Simulation summary

| compound | space group | theory | remark | result |
|---|---|---|---|---|
| Ag$_{4}$GaLa$_{2}$Zn | R$\bar{3}$m | LDA | - | conventional cell volume (hexagonal axes, Z = 3) 495.3 Å³ |
| N$_{6}$Pa$_{3}$U | P3m1 | PBE | - | volume of the conventional unit cell (Z = 1) 143.2 Å³ |
| Ba$_{4}$O$_{12}$PbZr$_{3}$ | Im$\bar{3}$m | LDA | - | volume of the conventional unit cell 584.0 Å³; number of atoms in the cell 40; volume per atom 14.60 Å³ |
| SrVFeP2 | I-4m2 | PET-OMat-S (machine-learned potential) | - | unit cell volume (10 atoms) 178.3 Å³ |
| O$_{2}$Os | P4$_{2}$/mnm | MACE-MPA-0 (machine-learned potential) | - | unit cell volume 65.24 Å³; number of formula units Z 2; volume per atom 10.87 Å³ |
| AlSe | R$\bar{3}$m | HSE06+D3(BJ) | - | cell volume V (hexagonal axes) 285.8 Å³; number of formula units Z 6 |
| Ca$_{3}$Cl$_{3}$P | Cmmm | WC | - | volume of the conventional unit cell (Z = 2) 357.6 Å³ |
| BeCd$_{3}$S$_{4}$ | I$\bar{4}$2m | PBEsol | - | unit cell volume 343.7 Å³; number of formula units Z 2; volume per atom 21.48 Å³ |
| NiPdSi | Pnma | r2SCAN | - | cell volume V 149.3 Å³; number of atoms in the cell 12; volume per atom 12.44 Å³ |
| ordered In$_{2}$Se$_{2.5}$S$_{0.5}$ | C2/m | r2SCAN+rVV10 | - | cell volume V (20 atoms) 502.4 Å³ |
| LaTi4Pd2 | P4/nmm | r2SCAN | - | volume of the conventional unit cell (Z = 2) 271.3 Å³; volume per atom 19.38 Å³ |
| GdWSi | P4/nmm | r2SCAN | - | volume of the conventional unit cell 118.6 Å³; number of atoms in the cell 6; volume per atom 19.76 Å³ |
| HfO$_{8}$Sn$_{3}$ | C222 | MACE-MPA-0 (machine-learned potential) | - | volume of the unit cell (Z = 2) 338.7 Å³ |
| MgAlBO4 | Pnma | r2SCAN | - | unit cell volume 242.2 Å³; number of formula units Z 4 |
| B1 BaS | - | HSE06 | - | unit-cell volume (8 atoms) 262.7 Å³; volume per atom 32.84 Å³ |
| Cu$_{2}$TiW | Pmm2 | EAM (force field) | doubtful: it relaxed to a cell whose proportions differ from the given one's by over 8% | unit-cell volume 60.19 Å³; number of formula units Z 1; volume per atom 15.05 Å³ |